Computed values

Q: What does r2SCAN meta-GGA give for hexagonal BaAgAs (space group P63/mmc)?
A: The magnetic moment per formula unit is 0.00 μB.

Task: estimate the r2SCAN meta-GGA result for trigonal BaZnO (space group P3m1).
Answer: total spin moment 0.00 μB per formula unit

Q: What does r2SCAN meta-GGA give for orthorhombic Zr5ZnSn3 (space group Pnma)?
A: The total magnetic moment is 0.00 μB per formula unit.

Q: What does DFT (PBEsol) give for hexagonal Zr5Sn3C (space group P63/mcm)?
A: The total magnetic moment per formula unit is 0.00 μB.

Q: What does r2SCAN+U give for triclinic Bi2CoFeO6 (space group P1)?
A: The total magnetic moment per formula unit is 2.0 μB.

Q: What does r2SCAN+U give for rhombohedral CaMg2NpO6 (space group R3)?
A: The total magnetic moment is 1.0 μB/formula unit.

Q: What does r2SCAN meta-GGA give for monoclinic K3Ag2 (space group C2/c)?
A: The magnetic moment per formula unit is 0.00 μB.

Q: What does r2SCAN+U give for tetragonal K2VBr2Cl4 (space group I4/m) (remark: the magnetic order is undecided)?
A: The total magnetic moment is 1.00 μB per formula unit.

Task: estimate the WC result for RuCo2Ni2Al5 (space group P4mm).
Answer: total magnetic moment 0.27 μB/formula unit

Task: estimate the r2SCAN meta-GGA result for MgNi3C (space group Pm-3m) (remark: the magnetic order is undecided).
Answer: net moment per formula unit 0.54 μB

Task: estimate the BEEF-vdW result for TiSi2-type TiGe2.
Answer: total magnetic moment 0.00 μB per formula unit

Task: estimate the r2SCAN meta-GGA result for orthorhombic VO (space group Pmmn).
Answer: total magnetic moment 0.00 μB/formula unit

Q: What does r2SCAN meta-GGA give for monoclinic Nb2Cu2B (space group Pm)?
A: The net magnetic moment is 0.00 μB per formula unit.

Task: estimate the rMS-RPBEl result for hexagonal GdAgIn (space group P-62m).
Answer: net moment 7.28 μB/formula unit

Task: estimate the r2SCAN meta-GGA result for hexagonal MnGa2In6 (space group P-62m) (remark: another spin order may be lower).
Answer: magnetic moment 3.88 μB/formula unit

Task: estimate the r2SCAN+U result for MgNiF4 (space group I41md).
Answer: total magnetic moment per formula unit 0.00 μB

Q: What does r2SCAN meta-GGA give for orthorhombic ScRhGa (space group Pnma)?
A: The net magnetic moment is 0.00 μB per formula unit.

Q: What does r2SCAN+rVV10 give for orthorhombic LiPb2O2Cl (space group Cmc21)?
A: The total magnetization per formula unit is 0.00 μB.

Task: estimate the r2SCAN meta-GGA result for monoclinic V4Rh3Ir2 (space group C2/m).
Answer: magnetic moment per formula unit 0.00 μB

Q: What does r2SCAN meta-GGA give for MgAlCH (space group P3m1)?
A: The total magnetic moment is 0.00 μB per formula unit.

Task: estimate the revTPSS result for hexagonal Zr4AlC3 (space group P63/mmc).
Answer: magnetic moment per formula unit 0.00 μB

Task: estimate the DFT (PBEsol) result for hexagonal Hf2Ti3RhSb3 (space group P63/mcm).
Answer: net magnetic moment 0.00 μB/formula unit

Task: estimate the DFT-LDA result for orthorhombic TiNb3Re2B4 (space group Amm2).
Answer: magnetic moment per formula unit 0.00 μB

Task: estimate the r2SCAN+rVV10 result for CsNdO2 (space group P63/mmc) (remark: 4f moments left out).
Answer: magnetic moment per formula unit 0.00 μB